Computed values

Formula; Symmetry; Functional; Remark; Result
rhombohedral CaMnTi8P12O48; R-3, No. 148; r2SCAN+U; -; stiffness coefficient c15 0.3 GPa
triclinic C24H16Cl2CuN2O4; P-1, No. 2; r2SCAN+rVV10; -; "stiffness coefficient c44 6.2 GPa; stiffness coefficient c55 11.1 GPa; stiffness coefficient c66 25.6 GPa; stiffness coefficient c14 2.3 GPa; stiffness coefficient c15 5.4 GPa; stiffness coefficient c16 -13.7 GPa"
monoclinic Rh-Pd-Pt compound Rh2PdPt6; C2/m, No. 12; r2SCAN meta-GGA; -; "stiffness coefficient c44 71.3 GPa; stiffness coefficient c55 146 GPa; stiffness coefficient c66 52.2 GPa; stiffness coefficient c15 -12.9 GPa; stiffness coefficient c25 -37.2 GPa; stiffness coefficient c35 -18.2 GPa"
triclinic Ag9Ge2O11N; P1, No. 1; r2SCAN meta-GGA; -; "stiffness coefficient c45 -2.4 GPa; stiffness coefficient c46 -1.0 GPa; stiffness coefficient c56 2.2 GPa"
orthorhombic Mn-Ni-Al compound MnNi6Al5; Cmmm, No. 65; r2SCAN meta-GGA; -; "stiffness coefficient c44 135 GPa; stiffness coefficient c55 134 GPa; stiffness coefficient c66 26.8 GPa"
tetragonal lanthanum scandium palladium silicide LaScPd5Si2; P4/mmm, No. 123; r2SCAN meta-GGA; -; "stiffness coefficient c11 172 GPa; stiffness coefficient c12 106 GPa; stiffness coefficient c13 109 GPa; stiffness coefficient c33 193 GPa; stiffness coefficient c44 49.9 GPa; stiffness coefficient c66 42.2 GPa"
monoclinic Ba-Pd-Sn compound Ba2PdSn2; C2/m, No. 12; r2SCAN meta-GGA; -; stiffness coefficient c46 -1.3 GPa
monoclinic C14H15NOS; Pc, No. 7; r2SCAN+rVV10; -; stiffness coefficient c46 1.4 GPa
triclinic Ca-La-Y compound CaLa3Y3; P-1, No. 2; r2SCAN meta-GGA; -; "stiffness coefficient c44 22.0 GPa; stiffness coefficient c55 16.6 GPa; stiffness coefficient c66 16.3 GPa; stiffness coefficient c14 4.6 GPa; stiffness coefficient c15 0.5 GPa; stiffness coefficient c16 0.2 GPa"
Fe2CoPt; P4/mmm; r2SCAN meta-GGA; -; "stiffness coefficient c11 321 GPa; stiffness coefficient c12 105 GPa; stiffness coefficient c13 187 GPa; stiffness coefficient c33 254 GPa; stiffness coefficient c44 129 GPa; stiffness coefficient c66 89.3 GPa"
tetragonal yttrium palladium platinum boride Y2Pd4Pt2B; P4/mmm, No. 123; r2SCAN meta-GGA; -; "stiffness coefficient c11 243 GPa; stiffness coefficient c12 102 GPa; stiffness coefficient c13 125 GPa; stiffness coefficient c33 208 GPa; stiffness coefficient c44 37.8 GPa; stiffness coefficient c66 17.2 GPa"
monoclinic Sc-Mn-Ru compound Sc2Mn3Ru; C2/m, No. 12; r2SCAN meta-GGA; -; "stiffness coefficient c44 61.7 GPa; stiffness coefficient c55 61.8 GPa; stiffness coefficient c66 45.2 GPa; stiffness coefficient c15 -14.1 GPa; stiffness coefficient c25 11.9 GPa; stiffness coefficient c35 -0.7 GPa"
orthorhombic La-Pd-Ga compound La3Pd4Ga4; Immm, No. 71; r2SCAN meta-GGA; elastically unstable; "stiffness coefficient c44 22.7 GPa; stiffness coefficient c55 -1.4 GPa; stiffness coefficient c66 55.0 GPa"
triclinic Cr2XeF10; P-1, No. 2; r2SCAN+U+rVV10; -; "stiffness coefficient c11 32.0 GPa; stiffness coefficient c12 11.1 GPa; stiffness coefficient c13 18.8 GPa; stiffness coefficient c22 47.7 GPa; stiffness coefficient c23 16.1 GPa; stiffness coefficient c33 53.4 GPa"
monoclinic dicalcium magnesium disilicate; P21/c, No. 14; r2SCAN meta-GGA; -; stiffness coefficient c46 7.7 GPa
trigonal Ti-Ta-V compound TiTa3V8; P3m1, No. 156; r2SCAN meta-GGA; -; "stiffness coefficient c11 243 GPa; stiffness coefficient c12 182 GPa; stiffness coefficient c13 160 GPa; stiffness coefficient c33 274 GPa; stiffness coefficient c44 32.5 GPa; stiffness coefficient c14 -1.7 GPa"